Calculations on Y4MnZn (P-1) with DFT-r2SCAN yield a unit cell volume (Z = 2) of 320.8 Å³.

With DFT-PBEsol, we obtain for Rb₂IF (P4/mmm) a unit cell volume of 157.8 Å³ and a number of formula units Z of 1.